Simulation summary

r²SCAN gives K3Y(PO4)2 (space group P-3m1) an energy above hull of 21 meV/atom, a cohesive energy of 5.39 eV/atom and a density of 3.14 g/cm³. LDA gives Pb3F4Br2 (space group P-3m1) a volume of 21 Å³/atom. HSE06+D3 predicts that GeF4 (space group I-43m) (at 2 GPa) has a calculated smallest direct gap of 8.239 eV and a median energy of the optical transitions of 16.32 eV. r²SCAN gives LaH(CN2) (space group P21/m) a field gradient Vzz (H) of -0.29 ×10²¹ V/m², a field gradient's asymmetry (H) of 0.67, a quadrupole coupling size (H) of 0.020 MHz and a highest NQR line (H) of 0.018 MHz. GLLB-SC predicts that CdSiSbAs (space group I212121) has an electron effective mass of 0.05 m_e. r²SCAN gives La2MoO6 (space group I41/acd) an electrons per atom (filled shells, La 5d) of 1.1, a band centre from the valence band top (filled shells, La 5d) of -1.95 eV, an electrons per atom (filled shells, La 4f) of 0.2, a band centre from the valence band top (filled shells, La 4f) of -1.00 eV, an electrons per atom (filled shells, Mo 4d) of 3.4 and a band centre from the valence band top (filled shells, Mo 4d) of -4.53 eV. r²SCAN gives Eu5Ru2O12 (space group C2/m) a rms displacement along one axis at 0 K (Eu) of 0.031 Å, a rms displacement along one axis at 0 K (Ru) of 0.031 Å and a rms displacement along one axis at 0 K (O) of 0.056 Å. r2SCAN with HSE06 band edges predicts that the Er vacancy (V_Er) in ErMoO4F (space group P21/c) (growth conditions giving the lowest defect formation energy) has a formation energy with Fermi level at valence band top (charge +2) of 4.42 eV, a formation energy with Fermi level at valence band top (charge +1) of 5.07 eV, a formation energy with Fermi level at valence band top (charge 0) of 7.15 eV, a formation energy with Fermi level at valence band top (charge -1) of 8.54 eV, a formation energy with Fermi level at valence band top (charge -2) of 10.30 eV and a formation energy with Fermi level at valence band top (charge -3) of 12.62 eV. HSE06 with spin–orbit coupling predicts that mobile holes (h⁺) in Sr2MgTeO6 (space group C2/m) has a Seebeck coefficient at 600 K (doping 1e+18 per cm³) of 791 μV/K, a Seebeck coefficient at 600 K (doping 1e+19 per cm³) of 593 μV/K, a Seebeck coefficient at 600 K (doping 1e+20 per cm³) of 395 μV/K and a Seebeck coefficient at 600 K (doping 1e+21 per cm³) of 202 μV/K. AM05 gives a (0 1 0)-oriented Cs2K2OsO4 surface (space group C2/m) (slab thickness = 9.6 Å) a magnetic moment of 0.2 μB/atom. r²SCAN gives a (1 1 1)-oriented MgWRu2 surface (space group Fm-3m) (outermost layer a half layer of Mg, subsurface Ru) an outer atoms move out from slab middle (Mg) of 0.14 Å. r2SCAN+U+rVV10 gives MnH2F6 (space group C2/c) an effective density of valence states at 300 K of 7.8e+20 per cm³, a distance to the next valence band of its spin of 0.00 eV and a distance to the valence top of the other spin of 0.33 eV. r2SCAN+rVV10 gives orthorhombic Pd7Se4(100) on a tetragonal MoSi2(001) substrate a work of separation of 2.91 J/m², a shortest distance across of 2.25 Å and a contact potential of 0.200 eV. r2SCAN+rVV10 shifted to the HSE06 gap gives CsInPu2Cl8 (space group P2/m) a refractive index at 589 nm (at 29° from a) of 1.68, a refractive index at 589 nm (along b) of 1.76 and a refractive index at 589 nm (at 27° from c) of 1.80. r²SCAN gives AcAuSbH (space group P3m1) a hole mass (in the ab plane) of 0.096 m_e and a hole mass (along c) of 0.37 m_e. r²SCAN predicts that Mg8ZnAl2 (space group Immm) has an elastic constant (C11) of 92.5 GPa, an elastic constant (C12) of 31.7 GPa, an elastic constant (C13) of 15.5 GPa, an elastic constant (C22) of 68.1 GPa, an elastic constant (C23) of 45.8 GPa and an elastic constant (C33) of 76.6 GPa. r2SCAN+rVV10 gives P21/c MoO2(10-1) on Cmcm YGe(010) a work of separation of 2.20 J/m², a shortest distance across of 2.11 Å and a contact potential of 3.61 eV. r2SCAN+rVV10 with HSE06 band edges predicts that antisite S on the Bi sublattice (S_Bi) in thallium bismuth disulfide (TlBiS2) (space group R-3m) (growth conditions giving the lowest defect formation energy) has a formation energy with Fermi level in mid gap of 1.15 eV. r2SCAN with HSE06 band edges predicts that H at an interstitial site (H_i) in chalcopyrite zinc silicon diarsenide has a transition level above valence band (+1/-1) of 0.79 eV and a transition level below conduction band (+1/-1) of 0.98 eV. HSE06 with spin–orbit coupling gives n-type carriers in Al2SnO(BO3)2 (space group R32) a Seebeck coefficient at 300 K (doping 1e+18 per cm³) of -682 μV/K, a Seebeck coefficient at 300 K (doping 1e+19 per cm³) of -484 μV/K, a Seebeck coefficient at 300 K (doping 1e+20 per cm³) of -289 μV/K and a Seebeck coefficient at 300 K (doping 1e+21 per cm³) of -116 μV/K. r²SCAN predicts that SrAu5Al2 (space group Immm) has a colour CIELAB (L*) of 89, a colour CIELAB (a*) of -3, a colour CIELAB (b*) of 3 and a colour CIELAB (C*) of 4. r2SCAN+rVV10 predicts that CdIn4P4S (space group R3m) (at 600 K) has a frequency below which heat is carried (50%) of 45 cm-1 and a frequency below which heat is carried (90%) of 92 cm-1. r²SCAN predicts that BaYPt (space group P4/nmm) has a mean Bader charge (Ba) of 0.98 e, a mean Bader charge (Y) of 1.50 e and a mean Bader charge (Pt) of -2.48 e. r²SCAN gives Sr2Ni2GeN (space group Immm) a mean Bader charge (Sr) of 1.36 e, a mean Bader charge (Ni) of -0.23 e, a mean Bader charge (Ge) of -0.76 e and a mean Bader charge (N) of -1.51 e.